Calculated properties

Formula; Symmetry; Theory; Pressure coefficient of the highest-frequency mode [cm-1/GPa]; Gruneisen parameter of the highest phonon mode; Minimum mode Grüneisen parameter γ_min (ω ≥ 50 cm-1); B [GPa]
Mg₅CdO₆; C2/m; r2SCAN; 4.8; 1.30; 1.1; 161
Ca₂Pd₃Ge; R-3m; r2SCAN; 6.3; 2.63; 0.9; 99
ThRu2; Fd-3m; r2SCAN; 4.1; 3.01; 1.3; 177
Cu₂MoO₅; C2/m; r2SCAN; 5.1; 0.28; -0.7; 51
Ga8SbAs7; F-43m; r2SCAN; 4.5; 1.21; -1.2; 69
Ca₃FeRhO₆; R-3c; r²SCAN+U; 4.6; 0.95; 0.85; 136
ZrP₂S₆; P4₂/m; r2SCAN; 6.0; 0.22; 0.01; 23
Co₂FeAl; P4/mmm; r2SCAN; 3.3; 1.78; 1.44; 198
Ca₂MnWO₆; P2₁/c; r²SCAN+U; 3.4; 0.62; 0.47; 145
Zr₂Ni₂Sn; P4/mbm; r2SCAN; 2.7; 1.54; 1.2; 145
CaAuIn; Pnma; r2SCAN; 5.8; 1.94; 1.1; 64
MoNi3; Pmmn; r2SCAN; 2.5; 2.33; 1.4; 255